Computed values

Task: estimate the r2SCAN+rVV10 result for lithium hafnium sulfide (Li$_{4}$Hf$_{3}$S$_{8}$) (R$\bar{3}$m).
Answer: unit-cell volume (hexagonal axes) 888.3 Å³ and number of atoms in the cell 45

Task: estimate the r2SCAN result for MgPbSeTe (P3m1).
Answer: unit-cell volume 146.9 Å³, number of formula units Z 1 and volume per atom 36.73 Å³